First-principles data

| crystal | space group | theory | remark | result |
|---|---|---|---|---|
| LaCu3Al2 | Cmmm | r2SCAN meta-GGA | - | total magnetic moment 0.00 μB per formula unit |
| RhCo8 | I4/mmm, no. 139 | GGA-PBEsol | - | total spin moment 13.74 μB/formula unit |
| LaGd15Cu16O48 | R32, no. 155 | HSE06 hybrid DFT | the magnetic order is undecided | magnetic moment 7.00 μB/formula unit |
| BaNd2CoO5 | Immm, no. 71 | mTASK | other calculations of this phase find no net moment | magnetic moment per formula unit 9.0 μB |
| MnAt2 | C2/m, no. 12 | PBEsol+SOC | - | magnetic moment per formula unit 0.00 μB |
| FeCo2Ni | Pmmm, no. 47 | GGA-PBEsol | another spin order may be lower | magnetic moment 6.33 μB/formula unit |
| Gd3FeGaS7 | P63 | r2SCAN meta-GGA | - | total magnetic moment per formula unit 7.00 μB |
| MnFeNi2P2 | Pmn21, no. 31 | r2SCAN meta-GGA | another spin order may be lower | net magnetic moment per f.u. 4.76 μB |
| MgCr6Ge6 | P6/mmm, no. 191 | GGA-PBE | - | magnetic moment 0.1 μB/formula unit |
| Mn2Co | I4/mmm, no. 139 | r2SCAN meta-GGA | - | net magnetic moment 0.00 μB per formula unit |
| MgFeO(PO4) | Cc, no. 9 | r2SCAN+U | - | total magnetic moment 0.00 μB per formula unit |
| CrO(OH) | P213 | GGA-PBE | - | magnetic moment per formula unit 0.00 μB |
| Li2BeGeO4 | Pc | r2SCAN meta-GGA | - | total magnetic moment per formula unit 0.00 μB |
| Cs6Cr2O7 | P21/c, no. 14 | r2SCAN+U | - | net magnetic moment per f.u. 0.00 μB |
| Ta2Ni9Bi | I4/mmm, no. 139 | r2SCAN meta-GGA | - | magnetic moment 0.00 μB/formula unit |
| Sr2Cu3O5 | Cmmm, no. 65 | r2SCAN meta-GGA | - | total magnetic moment per formula unit 0.00 μB |
| Zn2ZrO4 | Pbcn, no. 60 | r2SCAN meta-GGA | - | total spin moment per formula unit 0.00 μB |
| La3SmN4 | Pm-3m, no. 221 | GGA-PBEsol | another spin order may be lower | magnetic moment per formula unit 5.06 μB |
| LiNiInSn | F-43m, no. 216 | r2SCAN meta-GGA | - | total spin moment per formula unit 0.00 μB |
| TiPdAl2 | P4/mmm | r2SCAN meta-GGA | - | total magnetic moment 0.00 μB per formula unit |
| BiTe7S16 | R-3m, no. 166 | HSE06+D3 | - | magnetic moment per formula unit 0.00 μB |
| anti-NiAs-type rhodium monoboride | - | r2SCAN meta-GGA | - | total spin moment 0.00 μB/formula unit |
| KCo2In9 | P6/mmm | GGA-PBE | - | total magnetic moment 0.00 μB per formula unit |
| Hg2CdO3 | Ama2 | r2SCAN+rVV10 | - | total spin moment 0.00 μB/formula unit |